DFT results

Task: estimate the PET-OMat-S (machine-learned potential) result for pyrite-type magnesium fluoride.
Answer: unit cell volume (12 atoms) 125.8 Å³ and volume per atom 10.48 Å³

Q: What does DFT (PBEsol) give for Zn5Hg3S6Te2 (P3m1)?
A: The unit-cell volume is 377.0 Å³ and the number of formula units Z is 1.